First-principles data

ordered Mg₄.₅Zn₀.₅In (space group P4/mmm) was studied in r²SCAN, where its ε2 at 0.5 eV excluding the intraband (Drude) term equals 106, its ε2 at 0.75 eV excluding the intraband (Drude) term equals 35, its ε2 at 1 eV excluding the intraband (Drude) term equals 51, its ε2 at 1.25 eV excluding the intraband (Drude) term equals 63, its ε2 at 1.5 eV excluding the intraband (Drude) term equals 28 and its ε2 at 2 eV excluding the intraband (Drude) term equals 11.
Within v2-sregTM, FePtGa₂ intermetallic (space group P4/mmm) is found to have a net magnetic moment μ of 0.44 μ_B/atom.
Within r2SCAN+rVV10, Br6 H8 N2 Os1 (space group I4/mmm) is found to have a hole effective mass in the ab plane of 1.3 m_0.
C₇H₃N₃O₄ (space group Pbcn) was studied in r2SCAN+rVV10 shifted to the HSE06 gap, where its direct-transition absorption onset at α = 1 × 10⁴ cm⁻¹ equals 3.45 eV, its calculated offset of the absorption onset above the band gap equals 0.09 eV, its direct-transition absorption onset at α = 10 × 10⁴ cm⁻¹ equals 3.91 eV, its coefficient of direct absorption for 589 nm light equals 0.00 per μm and its ideal solar conversion efficiency of a 0.5 micron thick PV cell without phonon-assisted absorption equals 1.4 %.